Simulation summary

Compound	Space group	System	Theory	Remark	Result
Zn$_{2}$AlO$_{2}$N	Cmc2$_{1}$, #36	-	HSE	-	computed band gap 3.31 eV
Ge2V2O7	C2/c	-	r2SCAN+U	-	net magnetic moment 0.00 μB per atom
gold (110) (Fm-3m) deposited on Co$_{2}$FeGa (110) (Fm-3m)	-	-	r2SCAN+rVV10	-	work of separation 3.00 J/m²; shortest distance across 2.58 Å; contact potential 0.356 eV
AuCuGa$_{2}$O$_{4}$	P-6m2, #187	Pt replacing Cu, 1 in 4	GGA-PBEsol	doubtful: the moment doesn't fit the electron count, so bands are partly filled on this k-mesh	net spin moment of the cell 0.827 μB; largest spin moment on one atom 0.173 μB
Y$_{2}$ScInN	P4/mmm, #123	-	r²SCAN	-	electrons per atom (filled shells, In 5p) 2.6; band centre from the Fermi level (filled shells, In 5p) -1.95 eV; electrons per atom (filled shells, N 2p) 4.2; band centre from the Fermi level (filled shells, N 2p) -4.16 eV
amorphous aluminum-nitrogen (50 at.% Al and 50 at.% N)	-	Au replacing Al, mean over sites	HSE	this method missed its lab check in oxides; a learned potential made the glass; only 3 of 6 sites gave a value; often inside a band	vertical level above valence band (charge 0 to +1) -0.19 eV; vertical level below conduction band (charge 0 to +1) 3.79 eV
Sr3CrSn2O9	C2/m	-	r2SCAN+U shifted to the HSE06 gap	-	computed onset above band gap 0.55 eV; onset of direct absorption at 10 per μm 3.73 eV; direct absorption at 589 nm 0.00 per μm; efficiency of an ideal solar cell 0.5 μm thick by direct absorption 5.5 %
silica (10-10) (P3$_{2}$21) deposited on yttrium tantalate (001) (P2/c)	-	-	r2SCAN+rVV10	-	shortest distance across 1.62 Å
Lu$_{5}$Ir$_{2}$(001) slab	C2/c, #15	7.0 Å film	HSE	-	work function 3.19 eV
LiMgF$_{3}$	R3c, #161	-	r²SCAN	-	quadrupole coupling size (Mg) 0.559 MHz; highest NQR line (Mg) 0.168 MHz; field gradient Vzz (F) 3.25 ×10²¹ V/m²; field gradient's asymmetry (F) 0.69
Sr$_{3}$Mg$_{2}$Au$_{4}$Ga$_{2}$	P-3m1, #164	-	r²SCAN	-	electrons per atom (filled shells, Au 5d) 9.8; band centre from the Fermi level (filled shells, Au 5d) -4.87 eV; electrons per atom (filled shells, Ga 4s) 1.6; band centre from the Fermi level (filled shells, Ga 4s) -6.17 eV; electrons per atom (filled shells, Ga 4p) 2.8; band centre from the Fermi level (filled shells, Ga 4p) -2.09 eV
AgCd2GaS4	Pmn21	-	r2SCAN with spin–orbit coupling	-	undoped carriers of each sign (900 K) 2.7e+15 per cm³
Sc$_{3}$FeGe$_{3}$	C2/m, #12	-	r2SCAN+DMFT at 600 K with a fixed double counting	-	magnetic ions' share of the states at the poorer edge of the gap by DMFT, taken as 0 if there is no gap or a wide band sets it 0.00 %; mean lasting moment of the Fe atoms by DMFT 0.55 μB
Li$_{2}$In$_{2}$SiS$_{6}$	Cc, #9	at 600 K	r²SCAN	-	lattice thermal conductivity 1.1 W/(m K); isotopically pure lattice thermal conductivity 1.1 W/(m K); lattice thermal conductivity in 100 nm grains 0.85 W/(m K); lattice thermal diffusivity 0.62 mm²/s; isochoric heat capacity 1.79 MJ/(m³ K); heat capacity weighted anharmonic linewidth percent of frequency 6.9
CaBe$_{13}$	Fm-3c, #226	-	r²SCAN	-	phonon energy below which half of the resistivity at 77 K lies 27 meV
Au$_{3}$SnP$_{7}$	P2$_{1}$/m, #11	holes	r2SCAN with spin–orbit coupling	The undoped crystal's own electrons and holes change the coefficient by 10 μV/K or more up to 10¹⁹ per cm³ at 300 K, up to 10²⁰ at 600 K and up to 10²⁰ at 900 K, and the second set's often at heavier doping and lower temperature too. Those values, of which some even have their sign reversed, hang on the gap, and on giving electrons and holes the same relaxation time. r2SCAN usually makes a gap too narrow. HSE06 gives these bands a gap of 0.47 eV	highest power factor over relaxation time (300 K) 8.7 ×10¹⁰ W/(m K² s); highest power factor over relaxation time (600 K) 19 ×10¹⁰ W/(m K² s); highest power factor over relaxation time (900 K) 28 ×10¹⁰ W/(m K² s)